With GGA-PBE, we obtain for CsCl-type CoSi a unit cell volume of 21.58 Å³ and a number of formula units Z of 1.